{"compound": "CuAu-I ordered In0.5Ga0.5As", "space_group": "P-4m2", "method": "r²SCAN", "Fröhlich-model mass m* of valence-band holes [m₀]": 0.25, "Fröhlich-model mass m* of conduction electrons [m₀]": 0.029}
{"compound": "BaWO4", "space_group": "P21/m", "method": "r²SCAN", "electron m* (∥ b) [m₀]": 0.51, "electron effective mass along a direction 18° from the reciprocal axis c* [m₀]": 1.6, "electron effective mass in a direction tilted 18 degrees from the a axis [m₀]": 6.7}
{"compound": "ordered Hf0.5Ti0.5S3", "space_group": "Pm", "system": "conduction electrons", "method": "r²SCAN with spin–orbit coupling", "remark": "The undoped crystal's own electrons and holes change the coefficient by 10 μV/K or more up to 10¹⁹ per cm³ at 900 K, and the second set's often at heavier doping and lower temperature too. Those values hang on the gap, and on giving electrons and holes the same relaxation time. r2SCAN usually makes a gap too narrow. HSE06 gives these bands a gap of 1.46 eV", "Seebeck coefficient (1e+18 cm⁻³ doping, 600 K) [uV/K]": -634, "Seebeck coefficient (1e+19 cm⁻³ doping, 600 K) [uV/K]": -440, "Seebeck coefficient (1e+20 cm⁻³ doping, 600 K) [uV/K]": -246, "Seebeck coefficient (1e+21 cm⁻³ doping, 600 K) [uV/K]": -79}
{"compound": "RuMo2Se4", "space_group": "P1", "method": "r²SCAN shifted to the HSE06 gap", "static refractive index n(0)": 3.95, "high-frequency dielectric constant ε_∞": 15.6, "refractive index n (λ = 589 nm)": 3.79, "birefringence in the long-wavelength limit": 0.274, "birefringence at 589 nm": 0.227, "direct absorption onset at α = 1 μm⁻¹ [eV]": 1.11}
{"compound": "La8CuZn2", "space_group": "C2/m", "method": "r²SCAN", "shear modulus of elasticity [GPa]": 13.2, "modulus of elasticity in tension [GPa]": 35.1, "Poisson's ratio σ": 0.33, "density [g/cm3]": 6.49, "bulk modulus under hydrostatic loading [GPa]": 34.4, "elastic anisotropy index Aᵁ": 0.93}
{"compound": "C18H14N2", "space_group": "P21", "method": "r²SCAN+rVV10 shifted to the HSE06 gap", "calculated E_onset − E_g [eV]": 0.02, "direct absorption onset at α = 10 μm⁻¹ [eV]": 3.16, "direct absorption coefficient at 589 nm [per μm]": 0.00, "η_max of an ideal 0.5 μm thick solar cell (direct transitions only) [%]": 3.0}
{"compound": "LiTaF6", "space_group": "R-3", "system": "interstitial H, in the growth that favours it most", "method": "r²SCAN with HSE06 band edges", "formation energy in the +1 charge state with the Fermi level at the valence band maximum [eV]": -3.98, "formation energy in the 0 charge state with the Fermi level at the valence band maximum [eV]": 3.26, "formation energy in the -1 charge state with the Fermi level at the valence band maximum [eV]": 9.21}
{"compound": "Ir2Cu2Pd", "space_group": "R-3m", "method": "r²SCAN", "lowest zone-centre optic mode frequency (negative when imaginary) [cm^-1]": 56.22}
{"compound": "Ra3GaN3", "space_group": "P63/m", "system": "(0001) surface", "method": "r²SCAN", "surface ionization potential (IP) [eV]": 2.60}
{"compound": "tetragonal BaSe3(100) with a hexagonal CoSn(10-10) overlayer", "method": "r²SCAN+rVV10", "shortest film–substrate distance [Å]": 2.20, "interface dipole [eV]": -0.795}
{"compound": "NaCoHfS3", "space_group": "P21/m", "method": "r²SCAN", "first-neighbor distance r(Co–S) [Å]": 2.31, "first-neighbor distance r(Hf–S) [Å]": 2.52, "first-neighbor distance r(Na–S) [Å]": 2.87}
{"compound": "SrTiO3", "space_group": "R-3", "system": "-1.5% biaxial strain in the (10-10) plane", "method": "GGA-PBEsol", "low-frequency dielectric constant": 16.5, "experiment": "unstrained SrTiO3 (Pm-3m): static permittivity = 300 (microwave)"}
{"compound": "SrHg3Ti4O12", "space_group": "R-3", "method": "HSE", "calculated E_gap [eV]": 3.51}
{"compound": "HgIn4P4S", "space_group": "R3m", "method": "HSEsol", "calculated minimum vertical band gap [eV]": 1.038}
{"compound": "Co2MnV3(PO4)6", "space_group": "P1", "method": "r²SCAN+U", "energy separation between the spin-up and spin-down valence band maxima [eV]": 1.66, "energy of the other spin channel's band edge above the conduction band minimum [eV]": 0.95}
{"compound": "CdScGaSe2Te2", "space_group": "C2", "method": "GGA-PBEsol", "remark": "without LO-TO splitting", "highest optical phonon frequency at Γ [cm^-1]": 278}